First-principles data

Cu2MnSiS3Se (Cm); optPBE-vdW (remark: another spin order may be lower); total magnetic moment per formula unit 5.00 μB
PBr2Cl (P-1, #2); r2SCAN+D4; total magnetic moment per formula unit 0.00 μB
Fe3SnGe (R-3m); r²SCAN; total magnetic moment per formula unit 7.13 μB
V2OS3 (C2/m, #12); r2SCAN+rVV10 (remark: the magnetic order is undecided); total magnetic moment per formula unit 2.0 μB